Computed values

- Ti-Rh-In compound TiRh₄In₃ (No. 139), (101)-oriented surface, outermost layer Rh, subsurface In: r2SCAN work function 4.5 eV
- Y₂Ru₅GeSi₂ (No. 127): r2SCAN average interband ε₂ between 800 and 2500 nm 14
- non-crystalline La₁₈.₆Zr₁₅.₃Ge₂.₆O₆₃.₆: r2SCAN+rVV10 (remark: a learned potential made the glass; this method failed its lab check; its conductivities tend to be low) vibrational thermal conductivity at 600 K in the Allen–Feldman model 0.876 W/mK
- Mg-Ag-In compound Mg₃Ag₂In (No. 123): r2SCAN elastic constant C11 75.3 GPa, elastic constant C12 55.3 GPa, elastic constant C13 54.5 GPa, elastic constant C33 61.2 GPa, elastic constant C44 35.8 GPa, elastic constant C66 41.8 GPa